{"formula": "Ti2Pt2Ni2InAl", "sg": "P-4m2", "case": "+1% uniaxial strain along [001]", "xc": "r²SCAN+rVV10", "DOS near E_F (about ±0.2 eV) [states/eV per atom]": 0.769}